Computed values

Formula & Space group & Functional & Sizes of spin moments (with spin-orbit coupling, Mn) [μB] \\
\hline
Ac2MnNpO8 & P-1 & r2SCAN & 3.09 \\